Computed values

Crystal  Case  Theory  Surface semi-local DFT ionization potential (IP) [eV]  Surface semi-local DFT electron affinity (EA) [eV]  experimental value
chalcopyrite CuGaSe2  (110) facet  r²SCAN+rVV10  5.09  4.36  CuGaSe2 (I-42d): surface electron affinity 4 eV